1. AgReO<sub>4</sub> (space group #88): r²SCAN frequency ω of the strongest infrared-active mode 877 cm^-1, integrated intensity of the strongest infrared absorption band 1462 km/mol, total infrared intensity 2543 km/mol, max. polar LO freq. 935 cm^-1
2. cubic NaBrO3 (space group P2_13, cubic): r²SCAN frequency ω of the strongest infrared-active mode 789 cm^-1, integrated intensity of the strongest infrared absorption band 914 km/mol, total infrared intensity 1478 km/mol, max. polar LO freq. 844 cm^-1
3. Sr6Co5O15 (space group C2): r2SCAN+U and HSE06 frequency ω of the strongest infrared-active mode 459 cm^-1, integrated intensity of the strongest infrared absorption band 2260 km/mol, total infrared intensity 15467 km/mol, max. polar LO freq. 671 cm^-1
4. Mg<sub>6</sub>NiMnO<sub>8</sub> (space group #123): r2SCAN+U and HSE06 frequency ω of the strongest infrared-active mode 363 cm^-1, integrated intensity of the strongest infrared absorption band 5139 km/mol, total infrared intensity 9705 km/mol, max. polar LO freq. 702 cm^-1
5. SrPdRhO<sub>6</sub> (space group #149): r2SCAN and HSE06 frequency ω of the strongest infrared-active mode 501 cm^-1, integrated intensity of the strongest infrared absorption band 4663 km/mol, total infrared intensity 8793 km/mol, max. polar LO freq. 642 cm^-1
6. Co4SnS8 (space group F-43m): r²SCAN frequency ω of the strongest infrared-active mode 299 cm^-1, integrated intensity of the strongest infrared absorption band 436 km/mol, total infrared intensity 830 km/mol, max. polar LO freq. 387 cm^-1
7. vuagnatite (CaAlSiO<sub>4</sub>(OH)): r²SCAN frequency ω of the strongest infrared-active mode 2696 cm^-1, integrated intensity of the strongest infrared absorption band 2640 km/mol, total infrared intensity 9420 km/mol, max. polar LO freq. 2795 cm^-1
8. SrTi4(AsO4)6 (space group R-3): r²SCAN frequency ω of the strongest infrared-active mode 787 cm^-1, integrated intensity of the strongest infrared absorption band 11533 km/mol, total infrared intensity 45674 km/mol, max. polar LO freq. 1031 cm^-1
9. Li3CrF6 (space group Pna21): r2SCAN+U and HSE06 frequency ω of the strongest infrared-active mode 524 cm^-1, integrated intensity of the strongest infrared absorption band 397 km/mol, total infrared intensity 3198 km/mol, max. polar LO freq. 680 cm^-1
10. SrAl2SiO6 (space group C2/c): r²SCAN frequency ω of the strongest infrared-active mode 831 cm^-1, integrated intensity of the strongest infrared absorption band 982 km/mol, total infrared intensity 6569 km/mol, max. polar LO freq. 1138 cm^-1
11. As2Te2S (space group R-3m): r2SCAN+rVV10 and r2SCAN frequency ω of the strongest infrared-active mode 67 cm^-1, integrated intensity of the strongest infrared absorption band 6177 km/mol, total infrared intensity 7643 km/mol, max. polar LO freq. 256 cm^-1
12. LiGeBO4 (space group I-4): r²SCAN frequency ω of the strongest infrared-active mode 924 cm^-1, integrated intensity of the strongest infrared absorption band 2251 km/mol, total infrared intensity 5222 km/mol, max. polar LO freq. 1095 cm^-1